crystal & space group & case & functional & result \\
\hline
In & I4/mmm & +3% uniaxial strain along [100] & DFT (r2SCAN) & density of states within about 0.2 eV of the Fermi level 0.430 states/eV per atom; mean Fermi velocity 15.57 10⁵ m/s; uniaxial stress, positive in tension 0.302 GPa \\
C1 N2 Nb1 W2 & P$\bar{6}$m2 & - & DFT (PBEsol) & density of states within about 0.2 eV of the Fermi level 0.293 states/eV per atom; shear modulus (Hill average) 252.3 GPa; Young's modulus (Hill average) 621.4 GPa; elastic constant C11 707.7 GPa; elastic constant C12 203.3 GPa; elastic constant C13 201.8 GPa \\
S2 Se2 Sn1 W1 & P3m1 & - & DFT (PBE) & density of states within about 0.2 eV of the Fermi level 0.245 states/eV per atom \\
Pt2 S1 Te1 & - & atomically thin sheet, parallel-stacked bilayer, S on top of Te & DFT-LDA & density of states within about 0.2 eV of the Fermi level 0.532 states/eV per atom \\